Computed values

| crystal | space group | method | ΔH<sub>f</sub> [eV atom⁻¹] |
|---|---|---|---|
| Mo<sub>2</sub>S<sub>3</sub>Se | No. 6 | LDA | -1.0 |
| GaAu<sub>3</sub>Pd<sub>4</sub> | No. 139 | r2SCAN+rVV10 | -0.3 |
| CrGa<sub>16</sub>Sr<sub>7</sub>Te<sub>16</sub>Se<sub>16</sub> | No. 3 | HSEsol | -1.0 |
| SnGaAu | No. 36 | r2SCAN | -0.1 |